Simulation summary

Tl4Sn5Sb8Se24 (C2/m); r2SCAN+rVV10; Tl-6s N(E_F) per eV per Tl atom: 0.008; Tl-6p N(E_F) per eV per Tl atom: 0.014; Sn-5s N(E_F) per eV per Sn atom: 0.064; Sn-5p N(E_F) per eV per Sn atom: 0.009; Sb-5s N(E_F) per eV per Sb atom: 0.058; Sb-5p N(E_F) per eV per Sb atom: 0.012
BiPtPd2 (Pmma, No. 51); r2SCAN meta-GGA; Pd-4d N(E_F) per eV per Pd atom: 0.27; Pt-5d N(E_F) per eV per Pt atom: 0.38; Bi-6s N(E_F) per eV per Bi atom: 0.12; Bi-6p N(E_F) per eV per Bi atom: 0.27
Pb2P3O10 (Cm); r2SCAN meta-GGA; Pb-6s N(E_F) per eV per Pb atom: 0.63; Pb-6p N(E_F) per eV per Pb atom: 0.055; P-3p N(E_F) per eV per P atom: 0.021; O-2p N(E_F) per eV per O atom: 0.32
Zn2Cu4Ba3 (C2/m, No. 12); r2SCAN meta-GGA; Ba-5d N(E_F) per eV per Ba atom: 0.92; Cu-3d N(E_F) per eV per Cu atom: 0.083; Zn-3d N(E_F) per eV per Zn atom: 0.008
Mg2Pt2Zn (Immm); r2SCAN meta-GGA; Pt-5d N(E_F) per eV per Pt atom: 0.15; Zn-3d N(E_F) per eV per Zn atom: 0.009
ZnRuCa4 (C2/c, No. 15); r2SCAN meta-GGA; Ca-3d N(E_F) per eV per Ca atom: 0.45; Ru-4d N(E_F) per eV per Ru atom: 0.76; Zn-3d N(E_F) per eV per Zn atom: 0.004
Nb3V2Rh (Cmmm); r2SCAN meta-GGA; Nb-4d N(E_F) per eV per Nb atom: 0.43; V-3d N(E_F) per eV per V atom: 0.82; Rh-4d N(E_F) per eV per Rh atom: 0.35
Rh4TiY2As3 (P-4m2, No. 115); r2SCAN meta-GGA; Y-4d N(E_F) per eV per Y atom: 0.67; Ti-3d N(E_F) per eV per Ti atom: 1.26; Rh-4d N(E_F) per eV per Rh atom: 0.42; As-4s N(E_F) per eV per As atom: 0.017; As-4p N(E_F) per eV per As atom: 0.29
Bi2AgSc (P4/mmm, No. 123); r2SCAN meta-GGA; Sc-3d N(E_F) per eV per Sc atom: 0.95; Ag-4d N(E_F) per eV per Ag atom: 0.038; Bi-6s N(E_F) per eV per Bi atom: 0.031; Bi-6p N(E_F) per eV per Bi atom: 0.40
NbW3S8 (Pmm2); r2SCAN+rVV10; Nb-4d N(E_F) per eV per Nb atom: 0.86; W-5d N(E_F) per eV per W atom: 0.30; S-3p N(E_F) per eV per S atom: 0.081
Y8IrGa2 (C2/m); r2SCAN meta-GGA; Y-4d N(E_F) per eV per Y atom: 0.70; Ir-5d N(E_F) per eV per Ir atom: 0.19; Ga-4s N(E_F) per eV per Ga atom: 0.010; Ga-4p N(E_F) per eV per Ga atom: 0.27
NpPS (Cm, No. 8); r2SCAN meta-GGA; Np-6d N(E_F) per eV per Np atom: 0.041; Np-5f N(E_F) per eV per Np atom: 0.31; P-3p N(E_F) per eV per P atom: 0.085; S-3p N(E_F) per eV per S atom: 0.032
GaHf2C (R3m, No. 160); r2SCAN meta-GGA; Hf-5d N(E_F) per eV per Hf atom: 0.32; Ga-4s N(E_F) per eV per Ga atom: 0.026; Ga-4p N(E_F) per eV per Ga atom: 0.14; C-2p N(E_F) per eV per C atom: 0.033
Ni2TeO6 (P42/mnm, No. 136); r2SCAN+U; Ni-3d N(E_F) per eV per Ni atom: 0.23; Te-5s N(E_F) per eV per Te atom: 0.001; Te-5p N(E_F) per eV per Te atom: 0.014; O-2p N(E_F) per eV per O atom: 0.16
In2Au7Sr2 (C2/m, No. 12); r2SCAN meta-GGA; Sr-4d N(E_F) per eV per Sr atom: 0.40; Au-5d N(E_F) per eV per Au atom: 0.069; In-5s N(E_F) per eV per In atom: 0.089; In-5p N(E_F) per eV per In atom: 0.48
Sr6P3S (P21/c); r2SCAN+rVV10; Sr-4d N(E_F) per eV per Sr atom: 0.25; P-3p N(E_F) per eV per P atom: 0.053; S-3p N(E_F) per eV per S atom: 0.020